Crystal	Symmetry	System	Theory	Remark	Result
Pr6RuBr10(001)	P-1, #2	Br termination above Br, Br and Pr, from the bulk band edges	HSE06	4f levels left out	E_vac − E_CBM 3.51 eV
Rh8Zn5B4	Cmmm, #65	negative charge carriers (e⁻)	r²SCAN with spin–orbit coupling	The undoped crystal's own electrons and holes change the coefficient by 10 μV/K or more up to 10²¹ per cm³ at 300 K, up to 10²¹ at 600 K and up to 10²¹ at 900 K, and the second set's often at heavier doping and lower temperature too. Those values, of which some even have their sign reversed, hang on the overlap, and on giving electrons and holes the same relaxation time. r2SCAN can close a real gap	S (900 K, doping 1e+18 cm⁻³) 9 uV/K; S (900 K, doping 1e+19 cm⁻³) 9 uV/K; S (900 K, doping 1e+20 cm⁻³) 9 uV/K; S (900 K, doping 1e+21 cm⁻³) 10 uV/K
LiNbCl6	R-3, #148	Mo(Nb)	r²SCAN+rVV10 with HSE06 band edges	The perfect crystal gains by a distortion that a defect or a carrier set off in another calculation, so it is probably unstable at 0 K, and these numbers are for the undistorted form	unpaired electron number in the q = +1 state 0.00; unpaired electron number in the q = 0 state 1; unpaired electron number in the q = -1 state 2
Mo4SeTe7	Cm, #8	-	r²SCAN+rVV10	-	harmonic average of the effective mass of holes over crystal directions 1.593 m_0
Ru (0001)/LiF (001) interface	-	-	r²SCAN+rVV10	this method failed a lab check: a work of adhesion's change between two substrates	ideal work of separation (W_sep) 0.41 J m⁻²; W_adh (upper limit 2 × metal surface energy) 0.41 J m⁻²; wetting angle θ 151 deg
Ni5PtAl2	Pbam, #55	-	r2SCAN	-	net spin moment 0.22 μ_B/atom
Fm-3m CaF2(110) on P-4m2 AlGaAs2(100) [zincblende (110)]	-	-	r²SCAN+rVV10 with HSE06 band edges	-	valence band lineup (CaF2 measured from AlGaAs2) -5.95 eV; conduction band lineup (CaF2 measured from AlGaAs2) 1.79 eV
AgCu2PS4	Pmn21, #31	negative charge carriers (e⁻)	HSE06 with spin–orbit coupling	-	peak relaxation-time-normalized power factor at 300 K 13 ×10¹⁰ W/(m K² s); peak relaxation-time-normalized power factor at 600 K 28 ×10¹⁰ W/(m K² s); peak relaxation-time-normalized power factor at 900 K 38 ×10¹⁰ W/(m K² s)